Computed values

Q: What does r2SCAN give for intermetallic Y4MgRu2Ag in R-3m, No. 166?
A: The wavelength (dip in reflectance) is 590 nm and the reflectance (dip in reflectance) is 46 %.